{"formula": "Pb₄La₄Ti₇O₂₄ (lead lanthanum titanium oxide)", "sg": "Cmce", "xc": "r2SCANh", "net moment per formula unit [μB]": 0.00}
{"formula": "Ge2Ni2O5", "sg": "P-3m1", "xc": "vdW-DF", "remark": "another spin order may be lower", "total magnetization per formula unit [μB]": 2.75}
{"formula": "WVSeTe3", "sg": "P3m1", "xc": "r2SCAN+rVV10", "remark": "another spin order may be lower", "total magnetic moment per formula unit [μB]": 0.98}
{"formula": "LaBi₂NiReO₉", "sg": "P2₁", "xc": "r2SCAN+U", "remark": "the magnetic order is undecided", "total magnetic moment [μB per formula unit]": 2.00}
{"formula": "CaUF₆ (calcium uranium fluoride)", "sg": "P4₂/m", "xc": "r2SCAN+U", "remark": "the magnetic order is undecided", "total moment μ_tot [μB per formula unit]": 0.00}
{"formula": "K2Li2Ba4Ag4Po3Te9", "sg": "Pmm2", "xc": "DFT (r2SCAN)", "net moment per formula unit [μB]": 0.00}
{"formula": "intermetallic NiPdZn₂", "sg": "I4/mmm", "xc": "DFT-PBEsol", "total magnetic moment [μB per formula unit]": 0.00}
{"formula": "Pt₂InSe₃ (platinum indium selenide)", "sg": "R-3m", "xc": "r2SCAN+rVV10", "total magnetic moment [μB/formula unit]": 0.00}
{"formula": "Cr2Ru", "sg": "P-3m1", "xc": "rVV10", "remark": "doubtful; another spin order may be lower", "total magnetic moment [μB per formula unit]": 1.71}
{"formula": "BaGdAgTe₃ (barium gadolinium silver telluride)", "sg": "Cmcm", "xc": "r2SCAN+rVV10", "remark": "the magnetic order is undecided", "total spin moment [μB/formula unit]": 0.00}
{"formula": "Rb₂NaAu₃As₂ (rubidium sodium gold arsenide)", "sg": "R-3m", "xc": "r2SCAN+rVV10", "total spin moment per formula unit [μB]": 0.00}
{"formula": "La3Au2N", "sg": "Cmcm", "xc": "r2SCAN+rVV10", "net magnetic moment [μB per formula unit]": 0.00}
{"formula": "Zr2CoRuNi2Si4", "sg": "C222", "xc": "DFT (r2SCAN)", "remark": "another spin order may be lower", "total spin moment [μB per formula unit]": 1.04}
{"formula": "Sc2FeRh5B2", "sg": "P4/mbm", "xc": "DFT-PBE", "net moment [μB/formula unit]": 4.26}
{"formula": "Na₂ZnGeO₄", "sg": "Pc", "xc": "DFT (r2SCAN)", "total magnetic moment per formula unit [μB]": 0.00}
{"formula": "KYW₂O₈ (potassium yttrium tungsten oxide)", "sg": "C2/c", "xc": "DFT (r2SCAN)", "magnetic moment [μB per formula unit]": 0.00}
{"formula": "TiMnSi₄ (titanium manganese silicide)", "sg": "F222", "xc": "DFT (r2SCAN)", "total magnetic moment [μB per formula unit]": 0.00}
{"formula": "CuNi₃O₄ (copper nickel oxide)", "sg": "Cmmm", "xc": "r2SCAN+U", "magnetic moment per formula unit [μB]": 0.00}
{"formula": "Sr₆Sn₂NH", "sg": "Fm-3m", "xc": "DFT-PBE", "total magnetic moment [μB/formula unit]": 0.00}
{"formula": "intermetallic Ni₂PtIn", "sg": "P4/mmm", "xc": "DFT (r2SCAN)", "total magnetic moment [μB/formula unit]": 0.94}
{"formula": "LiCa7Mg16F48", "sg": "P2", "xc": "r2SCAN0", "remark": "the magnetic order is undecided", "net magnetic moment [μB per formula unit]": 1.00}
{"formula": "LiCuWSe₄ (lithium copper tungsten selenide)", "sg": "I222", "xc": "r2SCAN+D4", "magnetic moment [μB/formula unit]": 0.00}
{"formula": "HfMoWTiO₈", "sg": "Pm", "xc": "DFT-PBEsol", "remark": "another spin order may be lower", "magnetic moment [μB per formula unit]": 1.69}
{"formula": "TeS₂", "sg": "R-3m", "xc": "HSE06+D3", "total magnetization per formula unit [μB]": 0.00}
{"formula": "BaSr₄O₅ (barium strontium oxide)", "sg": "C2/m", "xc": "r2SCAN+U", "total moment μ_tot [μB per formula unit]": 0.00}
{"formula": "Al(SeH)Se", "sg": "Pm", "xc": "DFT (r2SCAN)", "total magnetic moment per formula unit [μB]": 0.00}
{"formula": "TiIn₃O₆ (titanium indium oxide)", "sg": "R3", "xc": "DFT (r2SCAN)", "remark": "another spin order may be lower", "total magnetization per formula unit [μB]": 0.59}
{"formula": "BaLaSb", "sg": "P4/nmm", "xc": "r2SCAN+rVV10", "remark": "the magnetic order is undecided", "magnetic moment per formula unit [μB]": 1.51}
{"formula": "intermetallic EuNiZnAl₂", "sg": "Fmm2", "xc": "DFT (r2SCAN)", "remark": "another spin order may be lower", "magnetic moment [μB per formula unit]": 6.9}
{"formula": "ZrVN₂ (zirconium vanadium nitride)", "sg": "P4/mmm", "xc": "AM05", "remark": "doubtful", "total moment μ_tot [μB per formula unit]": 0.47}
{"formula": "intermetallic Hf₃Zr₄Co₂", "sg": "C2/m", "xc": "DFT (r2SCAN)", "magnetic moment [μB/formula unit]": 0.00}
{"formula": "intermetallic CoNiAg", "sg": "I4mm", "xc": "WC", "remark": "another spin order may be lower", "net magnetic moment [μB/formula unit]": 2.30}